DFT results

r2SCAN predicts that the (010) surface of MgAlSbTe (Pna21) has a γ_surf of 0.4 J m⁻².

r2SCAN gives a (11-20) slab of CaSO4 (P6_222) a γ_surf of 0.4 J m⁻².

r2SCAN predicts that the (011) surface of LiMgMn2GeAs (Pmm2) has a γ_surf of 0.7 J m⁻².

r2SCAN predicts that a (11-23) slab of YBeB (P-6m2) has a γ_surf of 1.6 J m⁻².

r2SCAN gives the (10-11) surface of ZnWN2 (P63mc) (remark: may be polar) a γ_surf of 2.1 J m⁻².

r2SCAN gives a (0 2 1) slab of Mn3B (Cmcm) (Mn termination above MnB) a γ_surf of 2.2 J m⁻².

r²SCAN+SOC gives a (0 0 1) slab of UMoC2 (Pnma) (slab thickness = 5.5 Å) (remark: doubtful: it includes the strain energy of another functional's geometry) a γ_surf of 3.1 J m⁻².

r2SCAN gives the (302) surface of CaLu2O4 (Pnma) a γ_surf of 1.3 J m⁻².